huntite-type GdCr3B4O12 / r²SCAN+U and HSE06 / effective e33 along the optimum direction: 0.67 C m⁻² / max. longitudinal piezo coefficient d: 6.1 pC/N / largest shear piezoelectric strain coefficient: 15.2 pC/N / abs(dh): 0.0 pC/N / highest longitudinal piezoelectric coefficient g: 60.3 mV m/N / highest electromechanical coupling constant K² (thickness mode): 1.3 %